Calculated properties

Formula; Symmetry; Method; Result
RbCuPaS3; Cmcm; r²SCAN+rVV10 shifted to the HSE06 gap; "calculated absorption threshold measured from the band-gap energy 0.05 eV; linear absorption coefficient (direct transitions, 589 nm) 1.5 per μm; ideal solar cell efficiency for a 0.5 μm thick absorber with direct absorption only 18.7 %"
Ga2Se2S; Cc; r²SCAN shifted to the HSE06 gap; "calculated absorption threshold measured from the band-gap energy 0.13 eV; direct optical absorption onset E_onset at 10 μm⁻¹ 3.60 eV; linear absorption coefficient (direct transitions, 589 nm) 0.00 per μm; ideal solar cell efficiency for a 0.5 μm thick absorber with direct absorption only 8.3 %"
K2TlAuCl6; P-1; r²SCAN+rVV10 shifted to the HSE06 gap; "calculated absorption threshold measured from the band-gap energy 0.53 eV; direct optical absorption onset E_onset at 10 μm⁻¹ 1.85 eV; linear absorption coefficient (direct transitions, 589 nm) 22 per μm; ideal solar cell efficiency for a 0.5 μm thick absorber with direct absorption only 17.3 %"
RbGdTeSe; R3m; r²SCAN+rVV10 shifted to the HSE06 gap; "calculated absorption threshold measured from the band-gap energy 0.34 eV; direct optical absorption onset E_onset at 10 μm⁻¹ 2.87 eV; linear absorption coefficient (direct transitions, 589 nm) 0.00 per μm; ideal solar cell efficiency for a 0.5 μm thick absorber with direct absorption only 12.3 %"
Rb2Pd3US6; Fmmm; r²SCAN shifted to the HSE06 gap; "calculated absorption threshold measured from the band-gap energy 0.11 eV; direct optical absorption onset E_onset at 10 μm⁻¹ 1.82 eV; linear absorption coefficient (direct transitions, 589 nm) 4.0 per μm; ideal solar cell efficiency for a 0.5 μm thick absorber with direct absorption only 22.5 %"
TlPt2Se3; P-3m1; r²SCAN shifted to the HSE06 gap; "calculated absorption threshold measured from the band-gap energy 0.13 eV; direct optical absorption onset E_onset at 10 μm⁻¹ 1.47 eV; linear absorption coefficient (direct transitions, 589 nm) 51 per μm; ideal solar cell efficiency for a 0.5 μm thick absorber with direct absorption only 27.8 %"
KCuBr2F; P2_1/m; r²SCAN+rVV10 shifted to the HSE06 gap; "calculated absorption threshold measured from the band-gap energy 0.03 eV; direct optical absorption onset E_onset at 10 μm⁻¹ 2.52 eV; linear absorption coefficient (direct transitions, 589 nm) 0.00 per μm; ideal solar cell efficiency for a 0.5 μm thick absorber with direct absorption only 17.9 %"
NaLi2AcBi2; P-3m1; r²SCAN+rVV10 shifted to the HSE06 gap; "calculated absorption threshold measured from the band-gap energy 0.71 eV; direct optical absorption onset E_onset at 10 μm⁻¹ 1.65 eV; linear absorption coefficient (direct transitions, 589 nm) 35 per μm; ideal solar cell efficiency for a 0.5 μm thick absorber with direct absorption only 11.9 %"
Cr3SeBr7; P3m1; r²SCAN+U+rVV10 shifted to the HSE06 gap; "calculated absorption threshold measured from the band-gap energy 0.23 eV; direct optical absorption onset E_onset at 10 μm⁻¹ 2.74 eV; linear absorption coefficient (direct transitions, 589 nm) 0.00 per μm; ideal solar cell efficiency for a 0.5 μm thick absorber with direct absorption only 8.8 %"
USe2I2; P-1; r²SCAN+rVV10 shifted to the HSE06 gap; "calculated absorption threshold measured from the band-gap energy 0.09 eV; direct optical absorption onset E_onset at 10 μm⁻¹ 3.10 eV; linear absorption coefficient (direct transitions, 589 nm) 0.00 per μm; ideal solar cell efficiency for a 0.5 μm thick absorber with direct absorption only 14.9 %"
Sr2LaMoO6; C2/m; r²SCAN+U shifted to the HSE06 gap; "calculated absorption threshold measured from the band-gap energy 1.63 eV; direct optical absorption onset E_onset at 10 μm⁻¹ 3.29 eV; linear absorption coefficient (direct transitions, 589 nm) 0.62 per μm; ideal solar cell efficiency for a 0.5 μm thick absorber with direct absorption only 7.7 %"
Na3Bi2ScTe6; C2/m; r²SCAN shifted to the HSE06 gap + spin-orbit coupling; "calculated absorption threshold measured from the band-gap energy 0.35 eV; direct optical absorption onset E_onset at 10 μm⁻¹ 1.73 eV; linear absorption coefficient (direct transitions, 589 nm) 35 per μm; ideal solar cell efficiency for a 0.5 μm thick absorber with direct absorption only 21.3 %"